orthorhombic Pd3Cu3Au2 [Cmmm]
functional: SevenNet-l3i5 (machine-learned potential)
volume of the conventional unit cell (16 atoms): 237.3 Å³
volume per atom: 14.83 Å³

Rb2TeS2 [C2/c]
functional: r2SCAN+rVV10
unit cell volume (20 atoms): 635.8 Å³
volume per atom: 31.79 Å³

ZrTi3GaAl3 [Pm]
functional: PBE
volume of the conventional unit cell: 135.3 Å³
number of formula units Z: 1
volume per atom: 16.92 Å³

triclinic Rb2Ag2ZrSeS3 [P1]
functional: r2SCAN+rVV10
unit cell volume (9 atoms): 248.0 Å³

tetragonal TaW2Mo3 [P4/mmm]
functional: r2SCAN
cell volume (6 atoms): 96.36 Å³

tetragonal Nb8Ag [I4/mmm]
functional: vdW-DF2
conventional cell volume (Z = 2): 347.7 Å³
volume per atom: 19.32 Å³

FeIr3 [P63/mmc]
functional: HISS
remark: not the ground state; doubtful
volume of the unit cell (8 atoms): 109.6 Å³
volume per atom: 13.70 Å³

cubic Ti2TaSn [Fm-3m]
functional: MS-B86bl
conventional cell volume: 283.0 Å³
number of atoms in the cell: 16